First-principles data

Formula  Space group  System  Theory  Mean lattice thermal conductivity κL at room temperature (BTE, machine learning potential) [W/m-K]  BTE-calculated κ_latt in the direction of easiest heat flow at room temperature (ML interatomic potential) [W/m-K]  Lattice thermal conductivity along the least conductive direction at room temperature (BTE, machine-learned potential) [W/m-K]  Lattice thermal conductivity anisotropy ratio κ_max/κ_min at room temperature (BTE, machine-learned potential)  Tr(κL)/3 of the isotope-pure crystal at room temperature from the phonon Boltzmann equation with an ML interatomic potential [W/m-K]  Mean ratio of phonon linewidth to phonon frequency at room temperature from the Boltzmann equation with MLIP force constants [%]
K2ZnV2O7  P-421m  temperature: 300  Boltzmann equation in PET-MAD, on a structure that the potential relaxed and DFT didn't  0.87  1.02  0.58  1.76  0.88  6.84
CeHf7O16  P1  temperature: 300  Boltzmann equation in PET-OMat, on a structure that the potential relaxed and DFT didn't  4.20  4.90  3.32  1.48  4.21  2.28